- Cs₂PbF₆ (space group P3̄m1): r2SCAN elastic tensor component C11 42.4 GPa, elastic tensor component C12 18.6 GPa, elastic tensor component C13 16.7 GPa, elastic tensor component C33 32.0 GPa, elastic tensor component C44 13.6 GPa, elastic tensor component C14 -2.3 GPa
- Ti₂Ni₃Rh₃ (space group Pmmm): r2SCAN elastic tensor component C11 336 GPa, elastic tensor component C12 159 GPa, elastic tensor component C13 186 GPa, elastic tensor component C22 327 GPa, elastic tensor component C23 169 GPa, elastic tensor component C33 318 GPa
- V₃Sb(PO₄)₆ (space group P1): r2SCAN elastic tensor component C45 -2.3 GPa, elastic tensor component C46 7.0 GPa, elastic tensor component C56 -8.3 GPa
- SrTiGeO₅ (space group C2/c): r2SCAN elastic tensor component C11 200 GPa, elastic tensor component C12 71.3 GPa, elastic tensor component C13 67.6 GPa, elastic tensor component C22 275 GPa, elastic tensor component C23 86.1 GPa, elastic tensor component C33 246 GPa
- Y₃Mg₂Ir₂PtZn (space group Amm2): r2SCAN elastic tensor component C44 37.7 GPa, elastic tensor component C55 48.5 GPa, elastic tensor component C66 47.8 GPa
- VN3S2Br2 (space group P-1): r2SCAN+rVV10 elastic tensor component C45 1.0 GPa, elastic tensor component C46 1.9 GPa, elastic tensor component C56 -1.6 GPa
- Sc₂Sn₃ (space group Fdd2): r2SCAN elastic tensor component C11 99.8 GPa, elastic tensor component C12 42.1 GPa, elastic tensor component C13 70.3 GPa, elastic tensor component C22 110 GPa, elastic tensor component C23 56.9 GPa, elastic tensor component C33 85.4 GPa
- Hf3AlO (space group Cmcm): r2SCAN elastic tensor component C11 249 GPa, elastic tensor component C12 133 GPa, elastic tensor component C13 110 GPa, elastic tensor component C22 219 GPa, elastic tensor component C23 108 GPa, elastic tensor component C33 266 GPa